[perturbation theory (r²SCAN)] PbSnGeTe3 (No. 8), temperature: 600, bands: hse06, carriers: holes, doping: 19: high-frequency dielectric constant used as input to AMSET = 25.5
[perturbation theory (r²SCAN)] InAlSb2 (No. 122), temperature: 300, bands: hse06, carriers: holes, doping: 19: high-frequency dielectric constant used as input to AMSET = 12.0